Computed values

compound & space group & functional & result \\
\hline
CeFeGe3 & No. 107 & r²SCAN & unit cell volume (10 atoms) 185.6 Å³ \\
ordered K0.25Na0.75 & No. 225 & GGA-PBE & unit cell volume 711.5 Å³; number of atoms in the cell 16 \\
GePtO4 & I41md & SevenNet-l3i5 (machine-learned potential) & unit cell volume (Z = 4) 255.8 Å³ \\
IrCoGe2 & P21 & GGA-PBEsol & unit cell volume 107.4 Å³; number of atoms in the cell 8 \\
A15 V3Sb & - & GAM & unit cell volume (8 atoms) 116.4 Å³ \\
Ba2LaCu3O7 (LaBCO) & No. 47 & r²SCAN & unit cell volume (Z = 1) 179.1 Å³ \\
Mn3Al5 & No. 123 & rMS-RPBEl & unit cell volume 105.8 Å³; number of atoms in the cell 8 \\
Rh2Te & P-62m & r²SCAN & unit cell volume (Z = 3) 150.4 Å³ \\